First-principles data

| Crystal | Symmetry | Method | Remark | Result |
|---|---|---|---|---|
| ordered ZnSn0.5Ge0.5P2 | #82 | derived from a search for surface states (r2SCAN) | may differ on a face or cut of like energy | semilocal E_g(surface)/E_g(bulk) 53 % |
| Tl2Sb2O(PO4)2 | P-1 | r2SCAN | - | modulus of rigidity (G) 6 GPa; Young's modulus E 15 GPa |